[r²SCAN] NiBC3N3 (space group Imma): theoretical density = 2.84 g cm⁻³, energy above the lowest-energy combination of other phases = 536 meV per atom, atomisation energy per atom = 5.82 eV/atom, density of states at the Fermi level = 0.07 per eV per atom
[r²SCAN] spinel cadmium aluminate: theoretical density = 5.21 g cm⁻³, energy above the lowest-energy combination of other phases = 28 meV per atom, atomisation energy per atom = 5.50 eV/atom
[r²SCAN] Na6 S4 Zn1 (space group P6_3mc): theoretical density = 2.34 g cm⁻³, atomisation energy per atom = 3.04 eV/atom
[r2SCAN+rVV10] Cu1 S2 Ti1 (space group P6_3mc): theoretical density = 4.49 g cm⁻³, energy above the lowest-energy combination of other phases = 78 meV per atom, atomisation energy per atom = 4.93 eV/atom, density of states at the Fermi level = 0.53 per eV per atom
[r2SCAN+rVV10] Ag2 Pa1 (space group R-3m): theoretical density = 12.23 g cm⁻³, energy above the lowest-energy combination of other phases = 140 meV per atom, atomisation energy per atom = 4.19 eV/atom, density of states at the Fermi level = 1.30 per eV per atom
[r²SCAN] Se2 Ta1 Tl1 (space group P6_3/mmc): theoretical density = 9.68 g cm⁻³, atomisation energy per atom = 4.55 eV/atom, density of states at the Fermi level = 0.42 per eV per atom
[r2SCAN+rVV10] Bi3O4Cl (space group P4/mmm): theoretical density = 8.75 g cm⁻³, energy above the lowest-energy combination of other phases = -11 meV per atom, atomisation energy per atom = 3.93 eV/atom
[GGA-PBE] Co1 Mn1 P1 (space group Pnma): theoretical density = 7.11 g cm⁻³, energy above the lowest-energy combination of other phases = -77 meV per atom, atomisation energy per atom = 4.77 eV/atom, density of states at the Fermi level = 0.28 per eV per atom